DFT results

compound & space group & system & method & remark & result & lab value \\
\hline
HfAg & P4/nmm & - & LDA & - & lattice constant a 3.365 Å; cell length c 6.433 Å & - \\
Pd$_{12}$Pt$_3$Cu & P4/mmm, #123 & - & r2SCAN with spin–orbit coupling & - & spin magnetisation 0.24 T & - \\
Lu$_3$TaO$_7$ & C222$_1$, #20 & - & r2SCAN & - & α$_e$ 3.45; electron polaron binding energy 254 meV; Fröhlich coupling constant α for holes 3.72; E$_{bind}$ of the hole polaron 275 meV; polaron mass for holes 4.6 mₑ & - \\
FeCo$_4$Pt & P6/mmm, #191 & - & r2SCAN & - & shortest Co–Co bond length 2.34 Å; NN Fe–Pt separation 2.52 Å & - \\
SrRh$_4$B & P6/mmm, #191 & - & r2SCAN & - & heat of formation -0.33 eV atom⁻¹ & - \\
CsLiZrF6 & P312 & - & r2SCAN & - & volume 18.6 A^3/atom & - \\
Hf$_{22.2}$Ta$_{9.5}$O$_{68.3}$ glass & - & - & r2SCAN+rVV10 & a learned potential made the glass & mass per unit volume 8.831 g/cm^3; Young's modulus (Y) 132.597 GPa; mean coordination of the cations 6.213; mean bond length 2.067 Å; formation energy -3.477 eV atom⁻¹ & - \\
Ti$_2$IrTe$_6$ & C2/m, #12 & - & r2SCAN+rVV10 & - & Re(ε) at 633 nm 6.5; absorptive part ε$_2$ of the complex permittivity for 633 nm light 14 & - \\
ScNi$_4$Ga & Cmmm, #65 & - & r2SCAN & - & rigidity modulus 77.4 GPa; Young's modulus (Y) 201 GPa; Poisson's ratio (μ) 0.30; crystal density 7.44 g/cm^3; bulk modulus B 168 GPa; A^U 0.28 & - \\
CuAlTeS & Cc, #9 & - & r2SCAN & - & rigidity modulus 32.3 GPa; Young's modulus (Y) 83.8 GPa; Poisson's ratio (μ) 0.30; crystal density 4.62 g/cm^3; bulk modulus B 69.2 GPa; A^U 0.77 & - \\
Pd$_5$SiSb & P4/mmm, #123 & - & r2SCAN & - & lightness (L*) 78; a* (CIELAB colour) 4; CIELAB yellow-blue coordinate b* 1; C* 4 & - \\
Cd$_4$SnGeO$_8$ & C2/m, #12 & biaxial ε$_∥$ = +1.5%, (010) plane & HSE06 & - & volume 13.5 A^3/atom & - \\
2D heterostructure PtSTe/palladium disulfide & - & - & r2SCAN+rVV10 with HSE06 band edges & this method failed a lab check: barrier for holes & valence band lineup (PdS$_2$ measured from PtSTe) -1.185 eV & - \\
Y$_6$Pd$_5$Sn & Cmmm, #65 & - & r2SCAN & - & electron occupation of the 5p subshell per tin atom 3.1; occupied Sn 5p band centre relative to E$_F$ -2.49 eV & - \\
Hf$_2$WO$_4$(PO$_4$)$_2$ & Pbcn, #60 & - & r2SCAN & - & effective hole mass parallel to b 10 mₑ; hole effective mass along a 11 mₑ; c-axis hole effective mass 26 mₑ & - \\
Mg$_2$Sn$_2$P$_3$As & C2, #5 & - & PET-MAD-S 1.6 (machine-learned potential) & - & lowest zone-center optical phonon frequency (negative if imaginary) 81.73 1/cm & - \\
Ca2NiTeO6 & P21/c & at 300 K & r2SCAN+U & - & lattice thermal conductivity κ$_L$ in the a direction 5.6 W/mK; κ$_{ph}$ ∥ b 5.3 W/mK; lattice part of the thermal conductivity along c 5.7 W/mK & - \\
Sc$_2$AlN$_3$ & I4/mmm, #139 & +0.75% [001] uniaxial strain & HSE06 & - & lowest zone-center optical phonon frequency (negative if imaginary) 82.00 1/cm & - \\
SnTcF$_6$ & R$\bar{3}$, #148 & - & HSE06 & - & calculated smallest direct band-gap energy E$_g$,dir 3.76 eV & - \\
Ca6Cu2Zn & Immm & - & r2SCAN & - & mean atoms-in-molecules (AIM) basin volume for Ca 19.5 Å^3; mean atoms-in-molecules (AIM) basin volume for Cu 38.7 Å^3; mean atoms-in-molecules (AIM) basin volume for Zn 55.7 Å^3 & - \\
Ce2W2N5H & Amm2 & - & r2SCAN & - & ρλ figure of merit along the worst transport axis 47.6 ×10⁻¹⁶ Ω m²; current spin polarisation P -53 % & - \\
NaTl$_2$PuCl$_6$ & P2$_1$/c, #14 & - & r2SCAN+U & - & mean atoms-in-molecules (AIM) basin volume for Na 9.3 Å^3; mean atoms-in-molecules (AIM) basin volume for Tl 32.5 Å^3; mean atoms-in-molecules (AIM) basin volume for Pu 20.2 Å^3; mean atoms-in-molecules (AIM) basin volume for Cl 33.9 Å^3 & - \\
Pd2P2O7 & C2/c & electrons & HSE06 with spin–orbit coupling & - & Seebeck coefficient S at T = 300 K and doping concentration 1e+18 cm⁻³ -611 uV/K; Seebeck coefficient S at T = 300 K and doping concentration 1e+19 cm⁻³ -413 uV/K; Seebeck coefficient S at T = 300 K and doping concentration 1e+20 cm⁻³ -224 uV/K; Seebeck coefficient S at T = 300 K and doping concentration 1e+21 cm⁻³ -89 uV/K & - \\
GaAl5N6 & P3m1 & -3% uniaxial strain along [0001] & PET-OMat-S (machine-learned potential) & - & energy relative to the unstrained structure 12.25 meV per atom; uniaxial stress (+ tensile, − compressive) -12.00 GPa & - \\
Ba$_4$YSbO$_8$(010) slab & Cmmm, #65 & O-terminated, with Ba$_2$O beneath & r2SCAN & - & energy of filled surface states above the top of the valence band 0.20 eV; half the trace of the surface stress tensor (tensile positive) 1.6 N/m & - \\
smithsonite (zinc carbonate) & - & O self-interstitial & r2SCAN with HSE06 band edges & - & donor level (0/1+) above E$_v$ 0.69 eV; donor level (0/1+) below E$_c$ 5.13 eV; acceptor level (1-/0) above E$_v$ 2.64 eV; acceptor level (1-/0) below E$_c$ 3.19 eV; double acceptor level (2-/1-) above E$_v$ 2.84 eV; double acceptor level (2-/1-) below E$_c$ 2.99 eV & - \\
Sr$_3$Al$_4$Sn$_2$ & P$\bar{6}$2m, #189 & - & r2SCAN & - & unscreened Drude plasma energy 3.53 eV; minimum Drude plasma frequency over polarization directions 3.08 eV; lowest plasmon energy ħω_pl 12.56 eV; quasi-static Q$_{LSPR}$ (−ε$_1$/ε$_2$) at 633 nm 0.07; α$_s$ (opaque sample) 38 %; light transmittance τ$_v$ of a 10 nm layer 19 % & - \\
Ga$_2$AsP(001) [zincblende (100)] covered by Bi$_2$TeO$_5$(100) & - & - & r2SCAN+rVV10 & - & interfacial work of separation 0.688 J/m^2; minimum distance across the interface d$_{min}$ 1.94 Å; interfacial dipole shift -1.21 eV & - \\
Cs$_2$InF$_5$ & P4/mmm, #123 & biaxial ε$_∥$ = -1.5%, (001) plane & RS-DDH & - & calculated band gap 9.78 eV & - \\
rock-salt HfN & Fm-3m & (111) surface, ending in N over Hf & r2SCAN & - & WF 6.13 eV & HfN (Fm-3m): work function 3.7 eV \\
Pt2DySi2 & I4/mmm, no. 139 & - & r2SCAN & - & interband ε$_2$ at 3 eV 11; interband ε$_2$ at 5 eV 8.0 & - \\
ScCu$_2$ & I4/mmm, #139 & - & anisotropic Eliashberg theory in r2SCAN & - & T$_c$ (anisotropic Eliashberg, r2SCAN, any SOC correction included) 0.0 K & - \\